| Formula | Space group | Method | Result |
|---|---|---|---|
| C8H4Cr2O8P2 | Cmce | rVV10 | cell volume 1341 Å³; number of atoms in the cell 96; volume per atom 13.97 Å³ |
| Na$_4$Mg(SCN)$_6$ | P-31c | DFT-r2SCAN | cell volume (Z = 2) 888.3 Å³ |